Simulation summary

formula & functional & remark & result \\
\hline
cubic ZnSe(100)/tetragonal AlInP$_2$(001) [zincblende (100)] heterointerface, fit 4 & r²SCAN+rVV10 with dielectric-dependent hybrid r²SCAN band edges & not checked against measurements & band offset VBM(ZnSe) − VBM(AlInP$_2$) -0.06 eV; band offset CBM(ZnSe) − CBM(AlInP$_2$) 0.31 eV \\
tetragonal AgGaS$_2$(110)/chalcopyrite MgGeP$_2$(110) heterointerface & r²SCAN+rVV10 & not checked against measurements & band offset VBM(AgGaS$_2$) − VBM(MgGeP$_2$) -0.22 eV; band offset CBM(AgGaS$_2$) − CBM(MgGeP$_2$) -0.32 eV \\
F-43m GaN(110) on P63/mmc LiO(10-12), fit 2 & r²SCAN+rVV10 with HSE06 band edges & - & band offset VBM(GaN) − VBM(LiO) 1.07 eV; band offset CBM(GaN) − CBM(LiO) -0.283 eV \\
monoclinic Ba$_2$Bi$_2$O$_5$(100)/trigonal ZrS$_2$(0001) heterointerface & r²SCAN+rVV10 with HSE06 band edges & - & band offset VBM(Ba$_2$Bi$_2$O$_5$) − VBM(ZrS$_2$) -0.423 eV; band offset CBM(Ba$_2$Bi$_2$O$_5$) − CBM(ZrS$_2$) 0.634 eV \\
cubic GaP(110)/cubic AlAs(110) heterointerface & r²SCAN+rVV10 & - & band offset VBM(GaP) − VBM(AlAs) 0.00 eV \\
Ia-3d Gd3Ga5O12(110) on Fm-3m PbSe(110) & r²SCAN+rVV10 with HSE06 band edges & 4f levels left out & band offset VBM(Gd$_3$Ga$_5$O$_{12}$) − VBM(PbSe) -3.23 eV \\
P-3m1 SrMg2As2(0001) on I4/mmm K2HgO2(001) & r²SCAN+rVV10 with HSE06 band edges & - & band offset VBM(SrMg$_2$As$_2$) − VBM(K$_2$HgO$_2$) 2.84 eV; band offset CBM(SrMg$_2$As$_2$) − CBM(K$_2$HgO$_2$) 1.41 eV \\
rhombohedral LaSb$_5$O$_{12}$(10-11)/γ-Ca$_2$GeO$_4$(101) heterointerface & r²SCAN+rVV10 with HSE06 band edges & - & band offset VBM(LaSb$_5$O$_{12}$) − VBM(Ca$_2$GeO$_4$) 0.55 eV; band offset CBM(LaSb$_5$O$_{12}$) − CBM(Ca$_2$GeO$_4$) -0.20 eV \\
Fm-3m LiI(100) on P6/mmm Li3N(10-10) & r²SCAN+rVV10 with HSE06 band edges & - & band offset VBM(LiI) − VBM(Li$_3$N) -2.99 eV; band offset CBM(LiI) − CBM(Li$_3$N) -0.0290 eV \\
orthorhombic Bi$_2$MoO$_6$(100)/monoclinic Y$_2$MoO$_6$(010) heterointerface & r²SCAN+rVV10 with HSE06 band edges & - & band offset VBM(Bi$_2$MoO$_6$) − VBM(Y$_2$MoO$_6$) -0.154 eV; band offset CBM(Bi$_2$MoO$_6$) − CBM(Y$_2$MoO$_6$) -0.440 eV \\
hexagonal LaSeF(0001)/wurtzite-stannite Cu$_2$CdSiS$_4$(010) heterointerface & r²SCAN+rVV10 with HSE06 band edges & - & band offset VBM(LaSeF) − VBM(Cu$_2$CdSiS$_4$) -1.11 eV; band offset CBM(LaSeF) − CBM(Cu$_2$CdSiS$_4$) -1.02 eV \\
cubic BaF$_2$(110)/hexagonal LiO(11-20) heterointerface & r²SCAN+rVV10 with HSE06 band edges & - & band offset VBM(BaF$_2$) − VBM(LiO) -3.39 eV; band offset CBM(BaF$_2$) − CBM(LiO) 1.08 eV \\
cubic Cu$_3$TaSe$_4$(110)/tetragonal CuGaSe$_2$(110) heterointerface & r²SCAN+rVV10 with HSE06 band edges & - & band offset VBM(Cu$_3$TaSe$_4$) − VBM(CuGaSe$_2$) 0.0830 eV; band offset CBM(Cu$_3$TaSe$_4$) − CBM(CuGaSe$_2$) 1.11 eV \\
hexagonal AlN(11-20)/tetragonal BaSe$_3$(001) heterointerface & r²SCAN+rVV10 with HSE06 band edges & - & band offset VBM(AlN) − VBM(BaSe$_3$) -1.40 eV; band offset CBM(AlN) − CBM(BaSe$_3$) 2.39 eV \\
tetragonal Cu$_2$CdSnS$_4$(001)/cubic PtP$_2$(100) heterointerface & r²SCAN+rVV10 with HSE06 band edges & - & band offset VBM(Cu$_2$CdSnS$_4$) − VBM(PtP$_2$) 0.245 eV; band offset CBM(Cu$_2$CdSnS$_4$) − CBM(PtP$_2$) -0.442 eV \\
F-43m BeTe(110) on P-4m2 Ga2AsP(112) [zincblende (110)], fit 2 & r²SCAN+rVV10 with HSE06 band edges & not checked against measurements & band offset VBM(BeTe) − VBM(Ga$_2$AsP) -0.07 eV; band offset CBM(BeTe) − CBM(Ga$_2$AsP) 0.55 eV \\
P-31m SrSb2O6(10-11) on Cmcm Ta3N5(001), fit 2 & r²SCAN+rVV10 with HSE06 band edges & - & band offset VBM(SrSb$_2$O$_6$) − VBM(Ta$_3$N$_5$) -2.76 eV; band offset CBM(SrSb$_2$O$_6$) − CBM(Ta$_3$N$_5$) -0.137 eV \\
orthorhombic SrBi$_2$Ta$_2$O$_9$(110)/hexagonal MoSe$_2$(0001) heterointerface & r²SCAN+rVV10 with HSE06 band edges & - & band offset VBM(SrBi$_2$Ta$_2$O$_9$) − VBM(MoSe$_2$) -1.83 eV; band offset CBM(SrBi$_2$Ta$_2$O$_9$) − CBM(MoSe$_2$) 0.507 eV \\
tetragonal BaO$_2$(001)/monoclinic BiVO$_4$(010) heterointerface & r²SCAN+rVV10 with HSE06 band edges & - & band offset VBM(BaO$_2$) − VBM(BiVO$_4$) 1.80 eV; band offset CBM(BaO$_2$) − CBM(BiVO$_4$) 2.52 eV \\
orthorhombic Au$_2$O$_3$(110)/tetragonal LaCuOS(001) heterointerface & r²SCAN+rVV10 with HSE06 band edges & - & band offset VBM(Au$_2$O$_3$) − VBM(LaCuOS) -0.56 eV; band offset CBM(Au$_2$O$_3$) − CBM(LaCuOS) -0.91 eV \\
F-43m LuNiSb(110) on Fd-3m Si(110) & r²SCAN+rVV10 with HSE06 band edges & - & band offset VBM(LuNiSb) − VBM(Si) 0.48 eV; band offset CBM(LuNiSb) − CBM(Si) -0.29 eV \\
tetragonal InGaP$_2$(100) [zincblende (110)]/tetragonal AlInP$_2$(100) [zincblende (110)] heterointerface & HSE06 hybrid DFT & not checked against measurements & band offset VBM(InGaP$_2$) − VBM(AlInP$_2$) 0.25 eV; band offset CBM(InGaP$_2$) − CBM(AlInP$_2$) -0.14 eV \\
cubic Li$_2$AgSb(110)/orthorhombic Sb$_2$Se$_3$(100) heterointerface & r²SCAN+rVV10 with HSE06 band edges & - & band offset VBM(Li$_2$AgSb) − VBM(Sb$_2$Se$_3$) 1.53 eV; band offset CBM(Li$_2$AgSb) − CBM(Sb$_2$Se$_3$) 0.86 eV \\
monoclinic Al$_2$O$_3$(100)/orthorhombic Bi$_2$MoO$_6$(110) heterointerface & r²SCAN+rVV10 with HSE06 band edges & - & band offset VBM(Al$_2$O$_3$) − VBM(Bi$_2$MoO$_6$) -0.40 eV; band offset CBM(Al$_2$O$_3$) − CBM(Bi$_2$MoO$_6$) 3.19 eV \\